Simulation summary

- GaS on PtSe2: HSE06 with r2SCAN's spin-orbit shift calculated band gap of PtSe₂ 1.741 eV, calculated band gap of GaS 3.297 eV
- rhombohedral TmAu₃Al₇ (space group R3̄c, no. 167): r2SCAN meta-GGA elastic stiffness constant C11 184 GPa, elastic stiffness constant C12 76.7 GPa, elastic stiffness constant C13 69.5 GPa, elastic stiffness constant C33 243 GPa, elastic stiffness constant C44 81.7 GPa, elastic stiffness constant C14 -2.1 GPa
- Sc4GeC2 (space group Cmcm): r2SCAN meta-GGA Sc–C nearest-neighbor distance 2.26 Å, Sc–Ge nearest-neighbor distance 2.73 Å
- 4H-SnS2 (space group P63mc), -1% uniaxial strain along [11-20]: DFT-LDA median optical excitation energy 5.108 eV
- orthorhombic Mn₂Ni₃Si₃ (space group Pbam, no. 55): r2SCAN meta-GGA average volume per atom 11 Å3/atom
- tetragonal InHfIrO₆ (space group P4₂nm, no. 102): r2SCAN meta-GGA electric field gradient (EFG) Vzz at indium nuclei 8.93 ×10²¹ V/m², asymmetry parameter of the electric field gradient at In 0.60, In quadrupolar coupling constant CQ (absolute value) 167 MHz, highest zero-field quadrupole resonance frequency of the In nuclei 27.0 MHz
- rhombohedral FrKCl₂(112̄0) surface (space group R3̄m, no. 166), film thickness 9.3 Å: HLE16 calculated bandgap 5.4 eV
- orthorhombic Sr₃Pd (space group Cmcm, no. 63): r2SCAN+rVV10 repeat distance per layer in the bulk 7.01 Å, shortest interatomic distance between layers 4.33 Å
- monoclinic Pb₄O₂SBr₂ (space group C2/m, no. 12): r2SCAN+rVV10 formation energy per atom -1.1 eV atom⁻¹
- tetragonal Sr₃Cu₂Fe₂O₅S₂(001) surface (space group I4/mmm, no. 139), outermost layer half a layer of Cu, subsurface S: r2SCAN meta-GGA isotropic surface stress f (tensile positive) -1.0 N/m
- CdSnAsP (space group I212121): the study of doping limits (r2SCAN, against HSE06's band edges) n-type pinning energy below the CBM -0.656 eV, EF − EV at the p-type doping limit 0.05 eV
- Fm3̄m BaO(100) on top of Cmc2₁ SrBi₂Ta₂O₉(100): r2SCAN+rVV10 shortest nearest-neighbour distance across the interface 2.18 Å, interface dipole barrier -3.49 eV
- monoclinic C₈H₁₅NO₆ (space group P2₁, no. 4): r2SCAN+rVV10 calculated direct band gap 5.07 eV
- tetragonal Sc₃RhIr₂ (space group P4/mmm, no. 123): r2SCAN meta-GGA (remark: metallic, and in good metals electrons carry most of the heat) bulk modulus divided by modulus of rigidity 2.33, longitudinal speed of sound 5.07 km s⁻¹, transverse sound velocity 2.65 km s⁻¹, average sound speed v_avg 2.97 km s⁻¹, Debye characteristic temperature 346 K, κph,min 0.89 W m⁻¹ K⁻¹
- hexagonal Y₂Ni₃Ga (space group P6₃/mmc, no. 194): r2SCAN meta-GGA yttrium 4d density of states at the Fermi energy per eV per yttrium atom 0.60, nickel 3d density of states at the Fermi energy per eV per nickel atom 0.58, gallium 4s density of states at the Fermi energy per eV per gallium atom 0.023, gallium 4p density of states at the Fermi energy per eV per gallium atom 0.72
- orthorhombic AgTlSe (space group Pnma, no. 62): DFT (PBEsol) (remark: without LO-TO splitting) highest Γ-point phonon frequency 161 cm⁻¹
- W3Mo3Ni2 (space group P4mm), +3% shear strain between [001] and [110]: HSE06 hybrid DFT average DOS within approximately ±0.2 eV of the Fermi level 0.626 states/eV per atom, elastic strain energy 5.295 meV atom⁻¹, shear stress τ 4.101 GPa
- La3CoSn (space group P-1): r2SCAN meta-GGA average volume per atom 28 Å3/atom
- orthorhombic BaSr₃Pb₄Bi₄S₂ (space group Amm2, no. 38): r2SCAN meta-GGA calculated density 6.788 g/cm³, mean nearest-neighbour distance 3.000 Å, a 7.749 Å, b lattice parameter 7.746 Å, cell parameter along the c axis 17.35 Å, ⟨d⟩ from the Pb site to its 2 NNs 2.741 Å
- monoclinic Ag₂Cu₅ (space group C2/c, no. 15): SevenNet-l3i5 (machine-learned potential) B0 127 GPa
- P21/c LaTaO4(001) on Pnma LaGaO3(001), fit 4: r2SCAN+rVV10 interface separation energy 1.64 J/m², shortest nearest-neighbour distance across the interface 2.07 Å, interface dipole barrier -0.269 eV
- monoclinic Mg₄NbVAs₆ (space group Cm, no. 8): DFT-LDA (remark: doubtful: it includes the strain energy of another functional's geometry) formation energy per atom -0.3 eV atom⁻¹
- PtRhNi (space group P3m1): DFT (PBEsol) total magnetic moment per atom 0.5 μB per atom
- tetragonal Mg₁₄ZnVO₁₆ (space group P4/mmm, no. 123): r2SCAN meta-GGA T_ord (mean field) 202 K, θCW -199 K, magnon bandwidth 36 meV, max. magnon speed 23 km s⁻¹